[PBEsol+DMFT at 600 K with a fixed double counting] MnBe3 [Pm-3m, #221], double counting: fixed, bands: pbesol, kelvin: 600: magnetic-ion character at the poorer band edge in DMFT, set to 0 if gapless or if a wide band determines the gap = 0.00 %, average long-lived magnetic moment of the Mn atoms from DMFT = 0.89 μ_B
[r²SCAN+DMFT at 600 K with a fixed double counting] Co13Pt3 [Amm2, #38], double counting: fixed, kelvin: 600: magnetic-ion character at the poorer band edge in DMFT, set to 0 if gapless or if a wide band determines the gap = 0.00 %
[PBEsol+DMFT at 600 K] Sr10MnRu4O20 [I4/m], double counting: following, bands: pbesol, kelvin: 600: magnetic-ion character at the poorer band edge in DMFT, set to 0 if gapless or if a wide band determines the gap = 0.00 %
[PBEsol+DMFT at 600 K with a fixed double counting] Fe2Co3Al [Cmmm, #65], double counting: fixed, bands: pbesol, kelvin: 600: magnetic-ion character at the poorer band edge in DMFT, set to 0 if gapless or if a wide band determines the gap = 0.00 %
[r²SCAN+DMFT at 600 K with a fixed double counting] Ti5TaOs4 [P4/mmm, #123]: magnetic-ion character at the poorer band edge in DMFT, set to 0 if gapless or if a wide band determines the gap = 0.00 %
[r²SCAN+DMFT at 600 K with a fixed double counting] La6Ni23 [Fm-3m], double counting: fixed, bands: r2scan, kelvin: 600: magnetic-ion character at the poorer band edge in DMFT, set to 0 if gapless or if a wide band determines the gap = 0.00 %